Within r²SCAN+D4, Mg5La2Si3 in P4mm, tetragonal is found to have a V/N of 22.6 Å3/atom.
ordered AgAlTe0.5Se1.5 in C2, monoclinic was studied in r²SCAN and r²SCAN+rVV10, where its largest linear electro-optic coefficient equals 3.53 pm/V, its (n³r)_max equals 59.5 pm/V and its maximum electro-optic figure of merit n³r/ε (ε along the field) equals 6.73 pm/V.
Na3SmSc2Te6 in C2/m was studied in r²SCAN+rVV10 (remark: 4f levels left out), where its E above hull equals 9 meV atom⁻¹, its mass density equals 5.01 g/cm3 and its ΔH_f (incl. SOC) equals -1.445 eV/atom.
Within r²SCAN, Cs2Ca3(SO4)4 in P21/c is found to have a Bader volume averaged over Cs sites of 37.0 Å3, a Bader volume averaged over Ca sites of 12.2 Å3, a Bader volume averaged over S sites of 3.5 Å3 and a Bader volume averaged over O sites of 17.1 Å3.